Simulation summary

CsBa₂Br₅ (P2₁/c), at 300 kelvin by r²SCAN+rVV10 => frequency below which heat is carried (50%) 20 cm-1, frequency below which heat is carried (90%) 69 cm-1
Zn₂VO₄ (Imma), at 300 kelvin by r²SCAN+U => frequency below which heat is carried (50%) 60 cm-1, frequency below which heat is carried (90%) 210 cm-1
Sr2SmSbO6 (P21/c), at 600 K by r2SCAN meta-GGA => frequency below which heat is carried (50%) 56 cm-1, frequency below which heat is carried (90%) 216 cm-1
HgCdTe₂ (Pmn2₁), at 300 kelvin by r²SCAN+rVV10 => frequency below which heat is carried (50%) 29 cm-1, frequency below which heat is carried (90%) 73 cm-1
RbAuBr₄ (P2₁/c), at 300 kelvin by r²SCAN+rVV10 => frequency below which heat is carried (50%) 19 cm-1, frequency below which heat is carried (90%) 49 cm-1
Ba₂MgBi₂ (Cmc2₁), at 300 kelvin by r²SCAN+rVV10 => frequency below which heat is carried (50%) 28 cm-1, frequency below which heat is carried (90%) 66 cm-1
Ca₃BN₃ (P4/mmm), at 300 kelvin by r2SCAN meta-GGA => frequency below which heat is carried (50%) 113 cm-1, frequency below which heat is carried (90%) 261 cm-1
MoO3 (Pna21), at 600 K by r2SCAN meta-GGA => frequency below which heat is carried (50%) 116 cm-1, frequency below which heat is carried (90%) 694 cm-1
Sr₃Ga₂N₄ (C2/c), at 600 kelvin by r2SCAN meta-GGA => frequency below which heat is carried (50%) 55 cm-1, frequency below which heat is carried (90%) 167 cm-1
α-ZrF₄, at 300 kelvin by r2SCAN meta-GGA => frequency below which heat is carried (50%) 73 cm-1, frequency below which heat is carried (90%) 147 cm-1
Y(SeO₃)F (P2₁/c), at 600 kelvin by r2SCAN meta-GGA => frequency below which heat is carried (50%) 57 cm-1, frequency below which heat is carried (90%) 243 cm-1
MgSn2O5 (Cmcm), at 600 K by r2SCAN meta-GGA => frequency below which heat is carried (50%) 60 cm-1, frequency below which heat is carried (90%) 217 cm-1